- Ca4GeS5 in I4, tetragonal: r²SCAN E above hull 54 meV/atom, atomisation energy per atom 4.68 eV atom⁻¹, calculated density 2.86 g/cm³
- ZrO2(001) surface in C2/m, monoclinic: r²SCAN VBM depth below vacuum 6.77 eV
- titanium (10-10) deposited on calcium metaborate (001), fit 3: r2SCAN+rVV10 shortest distance across the interface 1.94 Å, interface dipole Δ 1.68 eV
- TiW3 in R-3m, (0001) surface, 3.7 Å film: HSE (remark: doubtful: it includes the strain energy of another functional's geometry) surface energy per unit area 3.28 J/m^2
- SrHgI2 in R-3m, rhombohedral: r2SCAN+rVV10 average Bader volume per Sr atom 20.3 Å^3, average Bader volume per Hg atom 49.4 Å^3, average Bader volume per I atom 53.7 Å^3
- CmH2Br in R-3m, rhombohedral: r2SCAN+rVV10 bromine electric field gradient (Vzz) 2.97 ×10²¹ V/m², asymmetry parameter of the electric field gradient at Br 0.03, modulus of the bromine nuclear quadrupole coupling e²Qq/h 22.2 MHz, highest Br NQR frequency 11.1 MHz
- AgBi2O4 in P4/ncc, tetragonal: r²SCAN (remark: without LO-TO splitting) ω_max(Γ) 563 cm^-1
- CaPbI4 in C2/m, monoclinic: r2SCAN+rVV10 per-atom electron population of the occupied Pb(6s) states 2.0, VBM-referenced center of mass of the occupied Pb 6s partial DOS -6.86 eV, per-atom electron population of the occupied Pb(6p) states 1.6, per-atom electron population of the occupied I(5p) states 5.5, VBM-referenced center of mass of the occupied I 5p partial DOS -1.58 eV